DFT results

HfRuC (hafnium ruthenium carbide) (space group P-62m); r²SCAN; resistivity × MFP, worst axis: 62.6 ×10⁻¹⁶ Ω m²
intermetallic Ca3Ni4Ga4 (space group I-43m), V_Ni⁰, Ni-rich conditions; r²SCAN (remark: ends as Ga on Ni's site beside a vacancy of Ga); unrelaxed defect formation energy: 1.67 eV; total moment difference (final − initial): 0.0 μ_B
MgMn2Ge4O12 (space group C2); r²SCAN+U; average Bader charge of Mg: 1.78 e; average Bader charge of Mn: 1.90 e; average Bader charge of Ge: 2.51 e; average Bader charge of O: -1.30 e
LaRu2Si2N (space group I4/mmm), +1.5% uniaxial deformation along [110]; r²SCAN; V/N: 16.1 A^3/atom
La2NiPt6Ge (space group C2/m); r²SCAN; width of the energy range where the principal components of Re ε differ in sign: 0.00 eV; interband ε2 averaged over 800–2500 nm: 37
Sc4Ni13C4 (scandium nickel carbide) (space group Cmmm); r²SCAN; n(Sc 3d) per atom summed over filled states: 1.8; EF-referenced center of mass of the occupied Sc 3d partial DOS: -2.51 eV; n(Ni 3d) per atom summed over filled states: 8.8; EF-referenced center of mass of the occupied Ni 3d partial DOS: -2.25 eV; n(C 2p) per atom summed over filled states: 3.5; EF-referenced center of mass of the occupied C 2p partial DOS: -5.84 eV
ScGeSe (space group P4/nmm), neutral Ge vacancy, 24-atom cell, from the pure elements; MS-B86bl (remark: doubtful: it includes the strain energy of another functional's geometry); defect formation enthalpy ΔHf: 0.93 eV
Rb2ZnH4 (rubidium zinc hydride) (space group I4/mmm); RPA@r²SCAN (remark: doubtful: it includes the strain energy of another functional's geometry); formation energy: -0.14 eV atom⁻¹
CaCr2As2 (calcium chromium arsenide) (space group I4/mmm); r²SCAN; plasma energy: 3.30 eV; RMS Fermi velocity: 4.06 ×10⁵ m/s; bulk resistivity × electron mean free path: 19.0 ×10⁻¹⁶ Ω m²; smallest intraband plasma frequency: 2.37 eV; ħω_p (max): 3.68 eV; ρ × λ (best axis): 15.0 ×10⁻¹⁶ Ω m²
intermetallic HfZrPd (space group I4mm); r²SCAN; V/N: 19.7 A^3/atom
Bi5Fe2O12 (bismuth iron oxide) (space group C2/m); PBEsol+DMFT at 600 K with no U on the anions; DMFT-calculated visible light transmission (VLT) through a 10 nm metal layer: 67 %; DMFT optical spectral weight below 0.5 eV relative to band theory: 33 %; DMFT-calculated solar-weighted absorptance of the optically smooth metal: 76 %; DMFT-calculated linear absorption coefficient for 633 nm light: 14.6 per μm; R(633 nm) from DMFT: 23 %; calculated paramagnetic bandgap Eg in the dynamical mean-field theory optics calculation: 0.0 eV
corundum (Al2O3), Si_Al–Mg_Al pair; PBE0; charge-state transition level (+1/0) referenced to the VBM: 0.73 eV; charge-state transition level (0/−2) referenced to the VBM: 7.74 eV
NiSeO4·H2O (space group C2/c); r²SCAN+U; n(Ni 3d) per atom summed over filled states: 8.2; nickel 3d band centre (filled states only, valence band top at zero): -2.26 eV; n(H 1s) per atom summed over filled states: 0.4; hydrogen 1s band centre (filled states only, valence band top at zero): -7.49 eV; n(Se 4p) per atom summed over filled states: 1.4; selenium 4p band centre (filled states only, valence band top at zero): -5.76 eV
ScNiAs2 (scandium nickel arsenide) (space group I4/mmm); r²SCAN; electric field gradient Vzz at Sc: 0.24 ×10²¹ V/m²; EFG asymmetry parameter η at the Sc site: 0.00; size of the Sc NMR quadrupolar coupling CQ: 1.26 MHz; highest zero-field quadrupole resonance frequency of the Sc nuclei: 0.271 MHz; electric field gradient Vzz at Ni: -0.15 ×10²¹ V/m²; EFG asymmetry parameter η at the Ni site: 0.00
Im-3m Ra(110) on F-43m AlSb(110); r²SCAN+rVV10 (remark: this method failed a lab check: work of separation); work of separation W_sep: 1.09 J m-2
amorphous Fe61B31Zr8; r²SCAN (remark: a learned potential made the glass); ρ: 7.05 g/cc
BiInS3 (space group P21/m); r²SCAN+rVV10; V/N: 26.9 A^3/atom
SrBi6O4(PO4)4 (space group P-1), H_i; HSE06; charge-state transition level (+1/−1) referenced to the VBM: 3.70 eV; charge-state transition level (+1/−1) under the CBM: 1.23 eV
ordered Hf0.5Ti0.5S2 (space group P2/m), 300 K; r²SCAN+rVV10; 3rd-order/2nd-order force ratio in percent for thermal displacements with classical statistics: 17; percentage share of four-phonon interactions in the scattering of heat-conducting phonons: 16; off-diagonal contribution to lattice thermal conductivity in percent: 8
ThAl4C4 (thorium aluminum carbide) (space group I4/m); r²SCAN; V/N: 12.5 A^3/atom
Na3Ti2VSe6 (sodium titanium vanadium selenide) (space group C2/m); r²SCAN shifted to the HSE06 gap; RI (long-wavelength limit): 3.07; optical permittivity ε_opt: 9.44; n(589 nm): 1.80; double refraction at long wavelengths: 0.835; birefringence at 589 nm: 1.083; absorption threshold for vertical transitions at α = 1 μm⁻¹: 1.09 eV
CsCl-type TiRe, (310) surface plane; PBEsol; electron work function: 3.89 eV
Zr10C9 (space group C2/c); r²SCAN; principal plasma energy ratio ħω_p,mid/ħω_p,max: 0.83; flat-surface absorptance averaged over the solar spectrum: 52 %; visible light transmittance of a film 10 nm thick: 31 %; localised surface plasmon Q factor (−ε1/ε2) for 633 nm light: 0.00; reflectance (633 nm): 44 %; reflectance difference between polarizations at 633 nm: 2 points
SrPdIn2Ge (space group I4mm); r²SCAN; single-crystal elastic constant C11: 101 GPa; single-crystal elastic constant C12: 31.0 GPa; single-crystal elastic constant C13: 56.9 GPa; single-crystal elastic constant C33: 117 GPa; single-crystal elastic constant C44: 28.2 GPa; single-crystal elastic constant C66: 32.9 GPa
KLaS2 (potassium lanthanum sulfide) (space group R-3m), K_i, at the chemical potential limit most favorable to the defect; r²SCAN+rVV10 with HSE06 band edges; defect formation energy ΔHD,q (q = +1, EF = EV): -1.47 eV; defect formation energy ΔHD,q (q = 0, EF = EV): 1.94 eV
InGa2Sb3 (space group Cmc21); revM06; calculated minimum direct band gap: 1.634 eV
ordered K0.25Li0.75LuSiO4 (space group P1); r²SCANh; V/N: 12.2 A^3/atom
Ta3Zr2CN4 (space group P3m1); SevenNet-l3i5 (machine-learned potential); lowest ω_opt(Γ) (< 0 if imaginary): 60.77 cm^-1
Mg5ZnSn6Sb12 (magnesium zinc tin antimonide) (space group I-4); HSE06; calculated Eg: 0.84 eV
cobalt(0001)/rock salt-structured sodium fluoride (110) interface; r²SCAN+rVV10 (remark: this method failed a lab check: a work of adhesion's change between two substrates); work of separation W_sep: 0.58 J m-2; work of adhesion (limited to the metal's work of cohesion): 0.58 J m-2; Young–Dupré contact angle: 141 degrees
intermetallic Y3ZnIn2 (space group P-3m1); r²SCAN; real relative permittivity (n² − k²) at 633 nm: -0.89; dielectric loss factor ε″ at 633 nm wavelength: 25
Sr2Ag4Ga3Ge (strontium silver gallium germanide) (space group P-4m2); r²SCAN; width of the energy range where the principal components of Re ε differ in sign: 0.00 eV; interband ε2 averaged over 800–2500 nm: 43